Within r²SCAN, tetragonal CaRuSi [P4/nmm] is found to have an elastic constant C11 of 190 GPa, an elastic constant C12 of 60.8 GPa, an elastic constant C13 of 41.9 GPa, an elastic constant C33 of 70.4 GPa, an elastic constant C44 of 35.8 GPa and an elastic constant C66 of 92.8 GPa. Within r²SCAN, tetragonal Ta4CoAl [P4/mcc] is found to have an elastic constant C11 of 327 GPa, an elastic constant C12 of 161 GPa, an elastic constant C13 of 113 GPa, an elastic constant C33 of 394 GPa, an elastic constant C44 of 105 GPa and an elastic constant C66 of 110 GPa.